First-principles data

- Y2PS in R-3m, spin-orbit: if heavy: r2SCAN with the coupling to phonons Sommerfeld coefficient γ (r2SCAN, SOC-corrected where applicable) 3.79 mJ/(mol K²)
- Sc4BSe3 in Cmmm: r2SCAN with the coupling to phonons Sommerfeld coefficient γ (r2SCAN, SOC-corrected where applicable) 6.56 mJ/(mol K²)
- Y4HfN4 in I4/m: Eliashberg theory (on r2SCAN's linear response, with PBEsol's spin-orbit correction) Sommerfeld coefficient γ (r2SCAN, SOC-corrected where applicable) 14.17 mJ/(mol K²), superconducting transition temperature from anisotropic Eliashberg theory in r2SCAN, including any correction for spin-orbit coupling 2.6 K, total EPC strength 0.50, Tc from the isotropic Eliashberg equations using r2SCAN with any SOC correction applied 1.9 K, clean-limit London penetration depth (r2SCAN, with any spin-orbit correction) 71 nm, clean-limit coherence length (r2SCAN, with any SOC correction) 187 nm
- H2 Mo1 in Fm-3m, spin-orbit: if heavy: r2SCAN with the coupling to phonons Sommerfeld coefficient γ (r2SCAN, SOC-corrected where applicable) 5.36 mJ/(mol K²)
- Ba3 Pd6 Tl5 in Immm: Eliashberg theory (on r2SCAN's linear response, with PBEsol's spin-orbit correction) Sommerfeld coefficient γ (r2SCAN, SOC-corrected where applicable) 23.68 mJ/(mol K²), superconducting transition temperature from anisotropic Eliashberg theory in r2SCAN, including any correction for spin-orbit coupling 0.6 K, total EPC strength 0.51, superconducting transition temperature from isotropic Eliashberg theory 0.5 K, clean-limit London penetration depth (r2SCAN, with any spin-orbit correction) 80 nm, clean-limit coherence length (r2SCAN, with any SOC correction) 738 nm
- Ca2Rh3Ge in R-3m: r2SCAN with the coupling to phonons Sommerfeld coefficient γ (r2SCAN, SOC-corrected where applicable) 9.37 mJ/(mol K²)
- beta-LiAl in Fd-3m, spin-orbit: if heavy: r2SCAN with the coupling to phonons Sommerfeld coefficient γ (r2SCAN, SOC-corrected where applicable) 1.01 mJ/(mol K²)
- AgGaAl in P3m1, spin-orbit: if heavy: r2SCAN with the coupling to phonons Sommerfeld coefficient γ (r2SCAN, SOC-corrected where applicable) 2.68 mJ/(mol K²)
- Sc4TaN5 in Immm: Eliashberg theory (on r2SCAN's linear response, with PBEsol's spin-orbit correction) Sommerfeld coefficient γ (r2SCAN, SOC-corrected where applicable) 7.31 mJ/(mol K²), superconducting transition temperature from anisotropic Eliashberg theory in r2SCAN, including any correction for spin-orbit coupling 12.6 K, total EPC strength 0.77, superconducting transition temperature from isotropic Eliashberg theory 6.6 K, relative spread of the superconducting gap over the Fermi surface (r2SCAN, with any SOC correction) 191 %, clean-limit London penetration depth (r2SCAN, with any spin-orbit correction) 59 nm
- Ba5 O6 Y1 in C2/m: r2SCAN with the coupling to phonons Sommerfeld coefficient γ (r2SCAN, SOC-corrected where applicable) 6.41 mJ/(mol K²)
- As1 P2 Ru3 Ti3 in P3, spin-orbit: if heavy: r2SCAN with the coupling to phonons Sommerfeld coefficient γ (r2SCAN, SOC-corrected where applicable) 67.65 mJ/(mol K²)
- Na8 Sn3 in R-3m: Eliashberg theory (on r2SCAN's linear response, with PBEsol's spin-orbit correction) Sommerfeld coefficient γ (r2SCAN, SOC-corrected where applicable) 8.99 mJ/(mol K²), superconducting transition temperature from anisotropic Eliashberg theory in r2SCAN, including any correction for spin-orbit coupling 0.0 K, λep (r2SCAN, with any SOC correction) 0.24, Tc from the isotropic Eliashberg equations using r2SCAN with any SOC correction applied 0.0 K, λep⟨(ħω)²⟩ 29.1 meV², ω_log (r2SCAN, with any SOC correction) 7.6 meV